DFT results

DFT (PBEsol) gives NbMoIr2Co4 (Amm2, #38) a unit cell volume of 200.1 Å³ and a number of formula units Z of 2.